tricalcium aluminate (Ca3Al2O6) [I4/mmm], element: O
functional: r2SCAN, harmonic, at constant volume
constant-volume heat capacity at 298 K (r2SCAN, harmonic approximation): 206 J/(mol K)
measured: Ca3Al2O6 (Pa-3): heat capacity 209.8 J/(mol K) (298 K)

CsAgSe [P6_3/mmc]
functional: r2SCAN+rVV10, harmonic, at constant volume
constant-volume heat capacity at 298 K (r2SCAN, harmonic approximation): 73.5 J/(mol K)

SrMgBiH [P4/nmm], element: H
functional: r2SCAN, harmonic, at constant volume
constant-volume heat capacity at 298 K (r2SCAN, harmonic approximation): 80.8 J/(mol K)

GaBF4 [Pnma]
functional: r2SCAN, harmonic, at constant volume
constant-volume heat capacity at 298 K (r2SCAN, harmonic approximation): 109.8 J/(mol K)

magnesium ditelluride (MgTe2) [Pnnm], element: Te
functional: r2SCAN+rVV10, harmonic, at constant volume
constant-volume heat capacity at 298 K (r2SCAN, harmonic approximation): 71.7 J/(mol K)

NaEr4Ge4 [Pnma]
functional: r2SCAN, harmonic, at constant volume
constant-volume heat capacity at 298 K (r2SCAN, harmonic approximation): 216.0 J/(mol K)

BaTb2PdO5 [Pnma], element: Ba
functional: r2SCAN, harmonic, at constant volume
constant-volume heat capacity at 298 K (r2SCAN, harmonic approximation): 187.2 J/(mol K)

Mg4CdTe5 [P3m1]
functional: r2SCAN+rVV10, harmonic, at constant volume
constant-volume heat capacity at 298 K (r2SCAN, harmonic approximation): 236 J/(mol K)

Na2Li2NbO4 [P2/c]
functional: r2SCAN+rVV10, harmonic, at constant volume
constant-volume heat capacity at 298 K (r2SCAN, harmonic approximation): 179.1 J/(mol K)

B20 manganese monosilicide (MnSi)
functional: r2SCAN, harmonic, at constant volume
constant-volume heat capacity at 298 K (r2SCAN, harmonic approximation): 42.8 J/(mol K)
measured: heat capacity 45.93 J/(mol K) (298.15 K)

Cs2MgTiMo4O16 [P-1]
functional: r2SCAN, harmonic, at constant volume
constant-volume heat capacity at 298 K (r2SCAN, harmonic approximation): 454 J/(mol K)

HoRu2B2 [Fddd]
functional: r2SCAN, harmonic, at constant volume
constant-volume heat capacity at 298 K (r2SCAN, harmonic approximation): 100.0 J/(mol K)

NaBa2N [R3m]
functional: r2SCAN, harmonic, at constant volume
constant-volume heat capacity at 298 K (r2SCAN, harmonic approximation): 96.4 J/(mol K)

PdAs2Te2 [R-3m]
functional: r2SCAN+rVV10, harmonic, at constant volume
constant-volume heat capacity at 298 K (r2SCAN, harmonic approximation): 120.5 J/(mol K)

CaY2O4 [Fd-3m]
functional: r2SCAN, harmonic, at constant volume
constant-volume heat capacity at 298 K (r2SCAN, harmonic approximation): 142.8 J/(mol K)

Ti4AlC3 [P6_3/mmc]
functional: r2SCAN, harmonic, at constant volume
constant-volume heat capacity at 298 K (r2SCAN, harmonic approximation): 144.8 J/(mol K)

Li3MoO4 [P-1]
functional: r2SCAN, harmonic, at constant volume
constant-volume heat capacity at 298 K (r2SCAN, harmonic approximation): 147.2 J/(mol K)

Zr2NiSi [P2_1/m]
functional: r2SCAN, harmonic, at constant volume
constant-volume heat capacity at 298 K (r2SCAN, harmonic approximation): 92.0 J/(mol K)

Y8Al7SbO24 [P-1]
functional: r2SCAN, harmonic, at constant volume
constant-volume heat capacity at 298 K (r2SCAN, harmonic approximation): 752 J/(mol K)

Sc3Ga5O12 [Ia-3d]
functional: r2SCAN, harmonic, at constant volume
constant-volume heat capacity at 298 K (r2SCAN, harmonic approximation): 374 J/(mol K)

Pt7Al3O6 [P-3m1]
functional: r2SCAN, harmonic, at constant volume
constant-volume heat capacity at 298 K (r2SCAN, harmonic approximation): 302 J/(mol K)

Ca4SnS5 [C2/m]
functional: r2SCAN, harmonic, at constant volume
constant-volume heat capacity at 298 K (r2SCAN, harmonic approximation): 233 J/(mol K)

Ag4SiO4 [P42/n]
functional: r2SCAN, harmonic, at constant volume
constant-volume heat capacity at 298 K (r2SCAN, harmonic approximation): 177.3 J/(mol K)

Ag6GeO4(SO4) [I4_1/amd]
functional: r2SCAN, harmonic, at constant volume
constant-volume heat capacity at 298 K (r2SCAN, harmonic approximation): 314 J/(mol K)